## LaSc2Si4 (#71), -1.5% (001) biaxial strain, out-of-plane dimension fixed
DFT (PBEsol) results
average DOS within approximately ±0.2 eV of the Fermi level: 0.424 states/eV per atom
ΔE vs. the undeformed cell: 7.081 meV atom⁻¹
mean in-plane stress σ_∥ (positive = tensile): -4.032 GPa

## ZrNb3C2N2 (P3m1)
WC results
average DOS within approximately ±0.2 eV of the Fermi level: 0.625 states/eV per atom

## SrIr2In2 (P4/nmm)
r2SCAN meta-GGA results
average DOS within approximately ±0.2 eV of the Fermi level: 0.390 states/eV per atom

## In2Ga3AsBi4 (#160)
HSE06 hybrid DFT results
average DOS within approximately ±0.2 eV of the Fermi level: 0.080 states/eV per atom

## ScTiGe4(010) slab (#38), 7.5-Å-thick slab
DFT (PBEsol) results
average DOS within approximately ±0.2 eV of the Fermi level: 0.697 states/eV per atom

## Ta5Mo (Cmmm), (010) surface, 20.8 Å film
r2SCAN+rVV10+SOC results
average DOS within approximately ±0.2 eV of the Fermi level: 1.139 states/eV per atom

## YSi2 (P6/mmm), +3.6% shear strain between [0001] and [1-100]
r2SCAN meta-GGA results
average DOS within approximately ±0.2 eV of the Fermi level: 0.551 states/eV per atom
⟨v_F⟩: 7.402 10⁵ m/s
ΔE vs. the undeformed cell: 3.852 meV atom⁻¹
shear stress: 1.792 GPa

## Pd5PtC2 (#5)
DFT (PBEsol) results
average DOS within approximately ±0.2 eV of the Fermi level: 0.465 states/eV per atom

## Ti4IrAu (#123), keeping the Ti4IrCu lattice
r2SCAN meta-GGA results
average DOS within approximately ±0.2 eV of the Fermi level: 0.442 states/eV per atom

## L12 Ti3Al (Pm-3m)
DFT-LDA results
average DOS within approximately ±0.2 eV of the Fermi level: 0.892 states/eV per atom
⟨v_F⟩: 2.476 10⁵ m/s
structural energy difference relative to the P63/mmc form: 9.33 meV atom⁻¹

## LaAg2Zn, (11-20) film, about 11 Å thick (on the ordered crystal's own axes), with Li for the outermost Ag
r2SCAN meta-GGA results
average DOS within approximately ±0.2 eV of the Fermi level: 0.912 states/eV per atom

## Ir7Hg (Fm-3m), -0.5% biaxial strain in the (111) plane
DFT (PBEsol) results
average DOS within approximately ±0.2 eV of the Fermi level: 1.033 states/eV per atom
ΔE vs. the undeformed cell: 1.581 meV atom⁻¹
mean in-plane stress σ_∥ (positive = tensile): -3.450 GPa